Task: estimate the r²SCAN result for the (10-1) facet of Ca2ZnAsN in P2_1/m, #11 (As-terminated, with CaZn beneath).
Answer: calculated Eg,surf 0.47 eV

Task: estimate the r²SCAN result for the (101) facet of melilite-type Dy2Be2GeO7 (Dy-terminated, with O beneath) (remark: 4f levels left out).
Answer: calculated Eg,surf 4.52 eV